DFT results

CoMn (Pmma)
functional: HSE12
near-Fermi-level density of states (DOS, window half-width ≈ 0.2 eV): 0.392 states/eV per atom
average Fermi velocity: 6.476 10⁵ m/s

AcO2H (P2_1)
functional: HSE
calculated band gap Eg: 5.00 eV

ZnCN2(100) (I-42d) deposited on Pb2ZrTiO6(100) (I4mm) [perovskite (110)]
functional: r²SCAN+rVV10 with HSE06 band edges
valence band step from Pb2ZrTiO6 to ZnCN2: -0.782 eV

Sc2YS3 (Immm)
functional: r²SCAN
4d-projected local density of states at the Fermi level per eV per yttrium atom: 0.67
3d-projected local density of states at the Fermi level per eV per scandium atom: 0.92
3p-projected local density of states at the Fermi level per eV per sulfur atom: 0.068

In2FeTe3Se (P1)
functional: r²SCAN+rVV10
magnetic moment: 0.00 μB/atom

NdPO4(001) (P2_1/c) deposited on ErNiSb(110) (F-43m)
functional: r²SCAN+rVV10 with HSE06 band edges
remark: 4f levels left out
valence band step from ErNiSb to NdPO4: -4.85 eV
conduction band step from ErNiSb to NdPO4: 2.27 eV

C8H6ClNO3 (P4_3)
functional: r²SCAN + spin-orbit coupling
valence-band spin-splitting energy: 0.00 meV
spin-splitting energy ΔE (CB): 0.00 meV

Ga4InAs2Sb3 (R3m), under uniaxial strain of -0.75% in the [0001] direction
functional: PET-OMat-S (machine-learned potential)
frequency of the lowest Γ-point optical mode (negative values denote imaginary frequencies): 31.12 1/cm

Pt2CoO6 (P-31m), T = 300 K
functional: r²SCAN+U
median velocity of phonons carrying heat along the worst-conducting direction: 1.4 km s⁻¹
median relaxation time of heat-carrying phonons along the lowest-κ direction: 23 ps

ScLaGe2 (Amm2)
functional: GGA-PBEsol
near-Fermi-level density of states (DOS, window half-width ≈ 0.2 eV): 0.764 states/eV per atom
average Fermi velocity: 2.915 10⁵ m/s
arithmetic mean of the Voigt and Reuss shear moduli: 40.50 GPa
E_Hill: 103.7 GPa
direction-averaged Drude plasma frequency: 3.024 eV
ρ0λ averaged over transport directions: 18.72 10⁻¹⁶ Ω m²

CeLa2Rb3Te6 (C2/m)
functional: r²SCAN+rVV10 shifted to the HSE06 gap
calculated absorption onset relative to the band gap: 1.40 eV
photon energy at which the direct absorption coefficient reaches 10 μm⁻¹: 4.03 eV
α_direct at λ = 589 nm: 0.00 per μm
photovoltaic efficiency limit of a 0.5 μm film from direct optical transitions: 1.9 %

PdAgGa4 (Fddd)
functional: r²SCAN
DOS at EF: 0.33 per eV per atom

diamond-cubic Ge (Fd-3m), N(Ge)–Ga(Ge)
functional: HSE
total magnetisation (charge state 0): 0 μB
total magnetisation (charge state -1): 1 μB
total magnetisation (charge state -2): 0 μB

C13H13N3O3 (P-1)
functional: HSE
calculated band gap Eg: 2.00 eV

Cu2VO7P (Cm)
functional: r²SCAN
heat of formation: -1.84 eV/atom

CaFe12B6 (R-3m)
functional: r²SCAN
electron occupation of the 3d subshell per iron atom: 6.7
mean energy of the filled iron 3d states measured from the Fermi level: -2.91 eV
electron occupation of the 2p subshell per boron atom: 2.8
mean energy of the filled boron 2p states measured from the Fermi level: -4.14 eV

ZnSiAs2(110) (I-42d) deposited on CuGaSe2(110) (I-42d)
functional: r²SCAN+rVV10 with HSE06 band edges
remark: not checked against measurements
valence band step from CuGaSe2 to ZnSiAs2: 0.25 eV
conduction band step from CuGaSe2 to ZnSiAs2: 0.58 eV

SnNiCeH (Pnma)
functional: r²SCAN
CIE L*: 74
redness (a*): 0.00
yellowness (b*): 5
CIELAB chroma: 5

CdYAsO (P4/nmm), fixed YZnAsO cell
functional: GGA-PBEsol
bulk modulus B0: 116 GPa

MgBrCl (C2/m)
functional: r²SCAN + spin-orbit coupling
valence-band spin-splitting energy: 0.00 meV
VB spin-splitting coefficient α: 0.00 eV Å
spin-splitting energy ΔE (CB): 0.00 meV
spin-splitting parameter α of the conduction band: 0.00 eV Å

V2MoO8(010) (Cmm2) contacted by RuAl(110) (Pm-3m)
functional: r²SCAN+rVV10 with HSE06 band edges
remark: this method failed a lab check: a barrier's change between two metals on one substrate
Schottky barrier to the conduction band: -0.12 eV
Schottky barrier to the valence band: 2.06 eV

ZnBa2Si2O7 (C2/c), T = 300 K
functional: r²SCAN
lattice contribution to the thermal conductivity parallel to a: 3.5 W/m-K
b-direction phonon thermal conductivity kph: 2.8 W/m-K
κL,c: 3.6 W/m-K

BaMo2P4O14 (C2/c)
functional: r²SCAN+U shifted to the HSE06 gap
long-wavelength refractive index: 1.77
electronic part of the relative permittivity (εel): 3.14
real part of the complex refractive index at 589 nm: 1.80
long-wavelength Δn: 0.025
double refraction for 589 nm light: 0.028
constringence: 42

Cs2AgClF8 (Immm)
functional: r²SCAN
density-of-states mass of conduction electrons: 27 m₀
electron effective density of states (Nc) at 300 K: 3.5e+21 per cm³
energy separation between the two lowest conduction bands: 2.07 eV
mh*: 33 m₀
density of states effective mass of holes: 21 m₀
effective density of states in the valence band at 300 K: 2.4e+21 per cm³